Simulation summary

Crystal; Method; E_c − E_F at the interface [eV]; E_F − E_v at the interface [eV]
Y on a Ge(001) substrate; r2SCAN with HSE06 band edges; 0.20; 0.45